- CuAu-ordered GaSb₀.₅As₀.₅: DFT (PBEsol) unit cell volume 102.3 Å³, number of atoms in the cell 4, volume per atom 25.56 Å³
- Nb₂Ca₂O₇ (Cmc2₁): SevenNet-0 (machine-learned potential) unit-cell volume (44 atoms) 597.6 Å³